Computed values

Al4NiCoAg2 (space group P4mm, no. 99) | PET-OMat-S (machine-learned potential) | volume of the unit cell (8 atoms) 114.3 Å³
PtCu5 (space group C2/m) | PET-OMAD-S (machine-learned potential) | cell volume V 144.6 Å³ | number of formula units Z 2 | volume per atom 12.05 Å³
NbAg3O4 (space group I-42m, no. 121) | PET-OMat-S (machine-learned potential) | unit cell volume 272.3 Å³ | number of formula units Z 2 | volume per atom 17.02 Å³
ordered Zn3Sb1.5As0.5 (space group R-3m, no. 166) | DFT-r2SCAN | unit cell volume (hexagonal axes, 30 atoms) 703.7 Å³
Bi12Ni4Ba (space group Im-3, no. 204) | r2SCAN+rVV10 | conventional cell volume (Z = 2) 900.0 Å³
Ni2Ir3Cu (space group P3m1, no. 156) | PET-OMat-S (machine-learned potential) | conventional cell volume (Z = 1) 78.98 Å³
TiCuRb3S4 (space group C2221, no. 20) | DFT-HSE06 | volume of the unit cell (Z = 4) 1104 Å³
dolerophanite (Cu2O5S) | r2SCAN+U | unit-cell volume (Z = 4) 381.8 Å³
AlGa2P2N (space group I-4m2, no. 119) | DFT-PBEsol | conventional cell volume 203.5 Å³ | number of atoms in the cell 12 | volume per atom 16.95 Å³
Au4AgBa2As3 (space group P-4m2, no. 115) | PET-OMAD-S (machine-learned potential) | conventional cell volume (10 atoms) 226.6 Å³ | volume per atom 22.66 Å³
Cu2Te2S (space group C2/m, no. 12) | DFT-HSE06 | unit cell volume 458.3 Å³ | number of atoms in the cell 20
FeMn2OF5 (space group P-421m, no. 113) | DFT-r2SCAN | unit cell volume (36 atoms) 435.6 Å³
NiNa5O4 (space group Pmmn, no. 59) | DFT-r2SCAN | unit cell volume (20 atoms) 277.4 Å³
Pd5MnP (space group P4/mmm, no. 123) | MACE-MPA-0 (machine-learned potential) | unit cell volume 106.6 Å³ | number of formula units Z 1
Cu4HfY2Ge4 (space group Imm2, no. 44) | DFT-r2SCAN | unit cell volume (22 atoms) 368.1 Å³
CuS2 (space group Pa-3) | PET-OMAD-S (machine-learned potential) | volume of the conventional unit cell (Z = 4) 185.7 Å³
BaZnSn2Se6 (space group P1) | DFT-r2SCAN | unit-cell volume (Z = 1) 297.4 Å³ | volume per atom 29.74 Å³
BiSnPd2In (space group C2/m, no. 12) | optB88-vdW | unit cell volume (Z = 4) 476.5 Å³
Ba2HfOS3 (space group Immm) | DFT-r2SCAN | volume of the unit cell (14 atoms) 339.5 Å³ | volume per atom 24.25 Å³
Sn2InTe (space group P-3m1, no. 164) | r2SCAN+rVV10 | unit-cell volume 286.5 Å³ | number of formula units Z 2
AlSc3Y2N6 (space group P3m1, no. 156) | DFT (LDA) | conventional cell volume (12 atoms) 137.6 Å³
LiCrC2O6 (space group R-3, no. 148) | DFT-r2SCAN | cell volume V (hexagonal axes) 270.6 Å³ | number of formula units Z 3 | volume per atom 9.020 Å³
Ti2SrCaO6 (space group P4mm, no. 99) | rigid-ion Morse (force field) (remark: doubtful) | unit cell volume 117.3 Å³ | number of formula units Z 1 | volume per atom 11.73 Å³
Ti2V10W3Ag5 (space group P4/mmm) | DFT-r2SCAN | unit cell volume 301.4 Å³ | number of atoms in the cell 20 | volume per atom 15.07 Å³